r²SCAN with HSE06 band edges gives a Si substitutional on B (Si_B) in CoBO3 (R-3c) a no. of unpaired electrons for defect charge +1 of 0.00 and a no. of unpaired electrons for defect charge 0 of 3.